{"formula": "Bi₂CdGeO₆", "sg": "#9", "xc": "HSE", "unit cell volume (Z = 4) [Å³]": 618.8}